Calculated properties

Task: estimate the r2SCAN+rVV10 result for Mn1 Mo1 Se4 (space group P-6m2).
Answer: unit cell volume (Z = 1) 124.3 Å³ and volume per atom 20.71 Å³

Task: estimate the DFT (r2SCAN) result for Cs1 Rb1 Te2 (space group P-6m2).
Answer: unit cell volume 206.0 Å³ and number of formula units Z 1

Task: estimate the DFT (r2SCAN) result for Er3 Pt2 (space group R-3).
Answer: volume of the unit cell (hexagonal axes) 1048 Å³ and number of atoms in the cell 45

Q: What does MS1 give for C1 Nb2 Si1 (space group Pmn2<sub>1</sub>)?
A: The conventional cell volume (8 atoms) is 113.2 Å³.

Task: estimate the HISS result for Ca2CrN3 (space group P-1).
Answer: volume of the unit cell 161.0 Å³ and number of formula units Z 2

Q: What does DFT (r2SCAN) give for Hf1 Pt4 Ta1 (space group Pmmm)?
A: The volume of the unit cell (6 atoms) is 99.76 Å³.

Task: estimate the rev-vdW-DF2 result for C1 Te1 (space group P2<sub>1</sub>3).
Answer: unit cell volume 155.1 Å³ and number of formula units Z 4

Task: estimate the DFT-PBEsol result for As3 In4 Sb1 (space group Amm2).
Answer: cell volume 477.2 Å³, number of formula units Z 2 and volume per atom 29.83 Å³

Task: estimate the mBEEF result for Ge1 Hf1 O3 (space group P2<sub>1</sub>/m).
Answer: cell volume V 134.9 Å³ and number of formula units Z 2

Q: What does DFT (r2SCAN) give for americium dibromide (AmBr<sub>2</sub>) (space group P2<sub>1</sub>/c)?
A: The unit cell volume is 397.4 Å³, the number of atoms in the cell is 12 and the volume per atom is 33.11 Å³.

Q: What does DFT-PBE give for Ag2 Pr1 Si2 (space group I4/mmm)?
A: The unit-cell volume is 194.5 Å³ and the number of atoms in the cell is 10.

Q: What does DFT-PBEsol give for Ge1 Ta1 (space group P6<sub>3</sub>/mmc)?
A: The cell volume (Z = 2) is 86.43 Å³ and the volume per atom is 21.61 Å³.

Q: What does DFT (r2SCAN) give for K1 O6 Sn2 Y1 (space group P4/mmm)?
A: The volume of the unit cell is 130.4 Å³ and the number of atoms in the cell is 10.

Q: What does DFT (r2SCAN) give for O12 V5 (space group I-4)?
A: The unit cell volume is 385.9 Å³, the number of formula units Z is 2 and the volume per atom is 11.35 Å³.

Task: estimate the DFT (r2SCAN) result for Ga1 Mo2 Nb6 (space group P-3m1).
Answer: unit cell volume (9 atoms) 153.9 Å³

Task: estimate the MACE-MPA-0 (machine-learned potential) result for Hf1 Ni6 Ta1 (space group P-6m2).
Answer: volume of the conventional unit cell (8 atoms) 100.9 Å³ and volume per atom 12.62 Å³

Task: estimate the DFT (r2SCAN) result for F6 Pd1 Zr1 (space group R-3).
Answer: cell volume V (hexagonal axes, 24 atoms) 369.8 Å³

Task: estimate the r2SCAN+rVV10 result for strontium tellurate (SrTeO<sub>4</sub>) (space group Pbcn).
Answer: unit-cell volume (24 atoms) 365.0 Å³ and volume per atom 15.21 Å³

Task: estimate the vdW-DF-cx result for zinc-blende indium phosphide (space group F-43m).
Answer: volume of the unit cell (8 atoms) 208.9 Å³ and volume per atom 26.11 Å³

Task: estimate the EAM (force field) result for Ti2CuAl (space group Cmmm).
Answer: cell volume V (8 atoms) 128.1 Å³ and volume per atom 16.02 Å³

Task: estimate the DFT-PBEsol result for Hg4 Mg1 S4 Te1 (space group I-4m2).
Answer: unit-cell volume 530.0 Å³ and number of formula units Z 2

Task: estimate the DFT-PBEsol result for titanium hydride (TiH<sub>2</sub>) (space group P4<sub>2</sub>/mnm).
Answer: unit cell volume 46.33 Å³, number of atoms in the cell 6 and volume per atom 7.721 Å³

Q: What does PET-OMAD-S (machine-learned potential) give for Ru1 Ti2 (space group I4/mmm)?
A: The conventional cell volume (6 atoms) is 88.53 Å³.

Q: What does DFT (r2SCAN) give for Ac1 Ge1 Ru1 (space group I4<sub>1</sub>md)?
A: The unit cell volume (12 atoms) is 287.9 Å³ and the volume per atom is 23.99 Å³.